Computed values

| crystal | symmetry | method | result |
|---|---|---|---|
| cubic Fr2PtCl6 | No. 225 | r2SCAN+rVV10 | mean Bader basin volume (Fr) 39.1 Å³; mean Bader basin volume (Pt) 14.2 Å³; mean Bader basin volume (Cl) 29.7 Å³ |
| pyrite-type osmium disulfide | No. 205 | r²SCAN | mean Bader basin volume (Os) 14.8 Å³; mean Bader basin volume (S) 15.0 Å³ |
| tetragonal Ra3CoO5 | No. 140 | r2SCAN+U | mean Bader basin volume (Ra) 26.6 Å³; mean Bader basin volume (Co) 8.8 Å³; mean Bader basin volume (O) 15.7 Å³ |
| tetragonal LaNiCuGaSn | No. 129 | r²SCAN | mean Bader basin volume (La) 22.1 Å³; mean Bader basin volume (Ni) 17.0 Å³; mean Bader basin volume (Cu) 16.6 Å³; mean Bader basin volume (Ga) 18.6 Å³; mean Bader basin volume (Sn) 22.0 Å³ |
| W2C | Pbcn | r²SCAN | mean Bader basin volume (W) 14.1 Å³; mean Bader basin volume (C) 9.1 Å³ |
| orthorhombic NaGd2CuS4 | No. 63 | r²SCAN | mean Bader basin volume (Na) 10.4 Å³; mean Bader basin volume (Gd) 16.4 Å³; mean Bader basin volume (Cu) 13.6 Å³; mean Bader basin volume (S) 30.2 Å³ |
| tetragonal Gd2Pd2O5 | No. 84 | r²SCAN | mean Bader basin volume (Gd) 13.9 Å³; mean Bader basin volume (Pd) 15.4 Å³; mean Bader basin volume (O) 11.3 Å³ |
| LiTlYBr5 | C2/c | r2SCAN+rVV10 | mean Bader basin volume (Li) 3.9 Å³; mean Bader basin volume (Tl) 33.8 Å³; mean Bader basin volume (Y) 14.7 Å³; mean Bader basin volume (Br) 41.3 Å³ |
| rhombohedral KLi6BiO6 | No. 166 | r²SCAN | mean Bader basin volume (K) 18.3 Å³; mean Bader basin volume (Li) 2.9 Å³; mean Bader basin volume (Bi) 12.8 Å³; mean Bader basin volume (O) 16.6 Å³ |
| triclinic C15H14Cl2 | No. 2 | r2SCAN+rVV10 | mean Bader basin volume (C) 10.3 Å³; mean Bader basin volume (H) 6.7 Å³; mean Bader basin volume (Cl) 30.5 Å³ |
| rhombohedral thallium bismuth sulfide (TlBiS2) | No. 166 | r2SCAN+rVV10 | mean Bader basin volume (Tl) 29.4 Å³; mean Bader basin volume (Bi) 22.1 Å³; mean Bader basin volume (S) 27.8 Å³ |
| cubic Ba3Au4Al4 | No. 217 | r²SCAN | mean Bader basin volume (Ba) 27.4 Å³; mean Bader basin volume (Au) 37.5 Å³; mean Bader basin volume (Al) 11.0 Å³ |
| tetragonal MgZnGa5 | No. 123 | r²SCAN | mean Bader basin volume (Mg) 6.2 Å³; mean Bader basin volume (Zn) 15.8 Å³; mean Bader basin volume (Ga) 20.8 Å³ |
| trigonal ScMgAu2Zn2 | No. 164 | r²SCAN | mean Bader basin volume (Sc) 11.4 Å³; mean Bader basin volume (Mg) 6.1 Å³; mean Bader basin volume (Au) 28.0 Å³; mean Bader basin volume (Zn) 15.8 Å³ |
| monoclinic copper diphosphide (CuP2) | No. 15 | r²SCAN | mean Bader basin volume (Cu) 12.8 Å³; mean Bader basin volume (P) 17.5 Å³ |
| rhombohedral CrTiN2 | No. 166 | r²SCAN | mean Bader basin volume (Cr) 7.7 Å³; mean Bader basin volume (Ti) 7.6 Å³; mean Bader basin volume (N) 10.7 Å³ |
| monoclinic RbPbPSe4 | No. 11 | r2SCAN+rVV10 | mean Bader basin volume (Rb) 28.7 Å³; mean Bader basin volume (Pb) 25.0 Å³; mean Bader basin volume (P) 14.3 Å³; mean Bader basin volume (Se) 35.0 Å³ |
| ScTaPd2Sn2 | Pmn21 | r²SCAN | mean Bader basin volume (Sc) 11.7 Å³; mean Bader basin volume (Ta) 16.9 Å³; mean Bader basin volume (Pd) 22.9 Å³; mean Bader basin volume (Sn) 24.5 Å³ |
| monoclinic Sr2MnTaO6 | No. 14 | r2SCAN+U | mean Bader basin volume (Sr) 15.8 Å³; mean Bader basin volume (Mn) 7.7 Å³; mean Bader basin volume (Ta) 8.8 Å³; mean Bader basin volume (O) 12.9 Å³ |
| cubic ScHf3N4 | No. 221 | r²SCAN | mean Bader basin volume (Sc) 8.7 Å³; mean Bader basin volume (Hf) 11.1 Å³; mean Bader basin volume (N) 12.5 Å³ |
| orthorhombic Ti5Rh6Sn | No. 71 | r²SCAN | mean Bader basin volume (Ti) 9.8 Å³; mean Bader basin volume (Rh) 19.4 Å³; mean Bader basin volume (Sn) 15.6 Å³ |
| SrSc4Zn5 | P4/mmm | r²SCAN | mean Bader basin volume (Sr) 20.2 Å³; mean Bader basin volume (Sc) 12.6 Å³; mean Bader basin volume (Zn) 26.2 Å³ |
| rhombohedral MgHfZr2 | No. 166 | r²SCAN | mean Bader basin volume (Mg) 12.3 Å³; mean Bader basin volume (Hf) 21.8 Å³; mean Bader basin volume (Zr) 29.0 Å³ |
| cubic TiTaCrRh | No. 216 | r²SCAN | mean Bader basin volume (Ti) 9.6 Å³; mean Bader basin volume (Ta) 15.1 Å³; mean Bader basin volume (Cr) 13.9 Å³; mean Bader basin volume (Rh) 20.1 Å³ |
| Zr3RuCu | Cmcm | r²SCAN | mean Bader basin volume (Zr) 16.5 Å³; mean Bader basin volume (Ru) 24.7 Å³; mean Bader basin volume (Cu) 17.5 Å³ |
| triclinic NH4Mg(HSO4)(SO4)·2H2O | No. 2 | r2SCAN+rVV10 | mean Bader basin volume (N) 14.8 Å³; mean Bader basin volume (H) 2.1 Å³; mean Bader basin volume (Mg) 4.6 Å³; mean Bader basin volume (S) 3.5 Å³; mean Bader basin volume (O) 16.0 Å³ |
| orthorhombic TiCuBi | No. 51 | r2SCAN+rVV10 | mean Bader basin volume (Ti) 11.8 Å³; mean Bader basin volume (Cu) 15.5 Å³; mean Bader basin volume (Bi) 34.8 Å³ |
| rhombohedral Al2(CN2)3 | No. 167 | r²SCAN | mean Bader basin volume (Al) 3.5 Å³; mean Bader basin volume (C) 5.6 Å³; mean Bader basin volume (N) 15.5 Å³ |
| monoclinic NpTe2Br2 | No. 12 | r2SCAN+rVV10 | mean Bader basin volume (Np) 21.0 Å³; mean Bader basin volume (Te) 39.7 Å³; mean Bader basin volume (Br) 35.8 Å³ |
| monoclinic Hf4Ni3Ir | No. 6 | r²SCAN | mean Bader basin volume (Hf) 14.1 Å³; mean Bader basin volume (Ni) 17.5 Å³; mean Bader basin volume (Ir) 24.3 Å³ |
| orthorhombic barium germanate | - | r²SCAN | mean Bader basin volume (Ba) 25.7 Å³; mean Bader basin volume (Ge) 8.0 Å³; mean Bader basin volume (O) 17.2 Å³ |
| triclinic C15H15NO2 | No. 2 | r2SCAN+rVV10 | mean Bader basin volume (C) 9.7 Å³; mean Bader basin volume (H) 6.0 Å³; mean Bader basin volume (O) 16.3 Å³; mean Bader basin volume (N) 12.6 Å³ |